orthorhombic NiAuO5N in Cmme, orthorhombic; r²SCAN+rVV10; net moment per formula unit 0.00 μB
rhombohedral strontium calcium cobalt oxide Sr3CaCoO6 in R-3c, rhombohedral; r²SCAN+U; net moment per formula unit 1.00 μB
orthorhombic CrI2; HSE06+D3 (remark: other calculations of this phase find no net moment); net moment per formula unit 4.00 μB
Ag3MnV2O8 in C2/m; r²SCAN+U; net moment per formula unit 0.00 μB
triclinic Ga8Zn15CdO16N8 in P1, triclinic; B3LYP; net moment per formula unit 0.00 μB
orthorhombic PdBaP2O7 in Pnma, orthorhombic; r²SCAN+rVV10; net moment per formula unit 0.00 μB
hexagonal zirconium beryllium silicide ZrBeSi in P6_3/mmc, hexagonal; PBEsol; net moment per formula unit 0.00 μB
Ag3NpI2Cl6 in C2/m; r²SCAN+rVV10; net moment per formula unit 2.12 μB
LiBiS2 in Fd-3m; r²SCAN+D4; net moment per formula unit 0.00 μB
trigonal intermetallic LiPt5Cu3 in P-31m, trigonal; r2SCAN; net moment per formula unit 0.00 μB
orthorhombic lanthanum aluminum nitride LaAl2N3 in Cmc2_1, orthorhombic; HSE06; net moment per formula unit 0.00 μB
Co3Si2 in P-6m2; AM05 (remark: another spin order may be lower); net moment per formula unit 0.86 μB
rhombohedral MnSb2Te4 in R-3m, rhombohedral; r²SCAN+rVV10; net moment per formula unit 0.00 μB
Cu6PtO8 in Pmmm; r2SCAN (remark: the magnetic order is undecided); net moment per formula unit 0.00 μB
hexagonal AlTi4BN2 in P6_3/mmc, hexagonal; r2SCAN; net moment per formula unit 0.00 μB
monoclinic copper platinum ruthenium oxide Cu2PtRuO5 in P2/m, monoclinic; r2SCAN; net moment per formula unit 0.00 μB
rhombohedral Sr2SeS in R-3m, rhombohedral; r²SCANh; net moment per formula unit 0.00 μB
rhombohedral As2RuFeO6 in R3m, rhombohedral; r2SCAN (remark: another spin order may be lower); net moment per formula unit 4.69 μB
orthorhombic francium copper chloride FrCuCl3 in C222_1, orthorhombic; r²SCAN+rVV10; net moment per formula unit 0.00 μB
MnFeNi4Cu2N2 in I4/mmm; HSE06 (remark: not the ground state); net moment per formula unit 9.25 μB
K2PtI6 in P21/c; r²SCAN+rVV10; net moment per formula unit 0.00 μB
orthorhombic manganese boride Mn2B in Pnma, orthorhombic; r2SCAN; net moment per formula unit 0.00 μB
Ni3TeO6 in R-3; r²SCAN+U; net moment per formula unit 0.00 μB
MnCo2In3 in P4/mmm; r2SCAN (remark: another spin order may be lower); net moment per formula unit 5.57 μB